crystal  space group  case  method  first-shell Ge bond distance (max.) [Å]  strain perpendicular to the (001) plane [%]
monoclinic GeBiTe2Se  C2  -0.5% biaxial strain in the (001) plane  r²SCAN+D3(BJ)  2.587  0.437